Simulation summary

1. C9H21ClF3N3Si (space group R3c): r2SCAN+rVV10 average electron effective mass 2.10 mₑ
2. ZrTi2Pt3Si3 (space group P3m1), +2% biaxial strain in the (0001) plane, other dimensions held: HLE16 average electron effective mass 0.49 mₑ
3. KThBr5 (space group Cmcm): r2SCAN+rVV10 average electron effective mass 33.00 mₑ
4. Ba4Ca2SnGeTe8 (space group C2/m), +4.5% shear strain between [001] and [010]: PBEsol (remark: doubtful: the result may have an error that comes from the set-up or the analysis) average electron effective mass 0.41 mₑ
5. Li2GeSeTe (space group P21/m): r2SCAN average electron effective mass 0.26 mₑ
6. Cs2LiCr3F12 (space group R-3m): r2SCAN+U average electron effective mass 3.90 mₑ
7. TlAgCu2Br4 (space group I222): r2SCAN+rVV10 average electron effective mass 0.68 mₑ
8. Rb2YH5 (space group I4mm): r2SCAN (remark: doubtful: it relaxed to a cell whose proportions differ from the given one's by over 8%) average electron effective mass 1.60 mₑ
9. MgPbP2 (space group I-42d): rSCAN average electron effective mass 0.10 mₑ
10. HfPt2S2Se4 (space group Cm): r2SCAN+D3(BJ) average electron effective mass 0.43 mₑ
11. Sn2SeTe (space group Pmn21): rev-vdW-DF2 (remark: doubtful: the gap is so narrow that the bands may be inverted) average electron effective mass 0.19 mₑ
12. C4H2N4S4 (space group C2/c): r2SCAN+rVV10 average electron effective mass 4.80 mₑ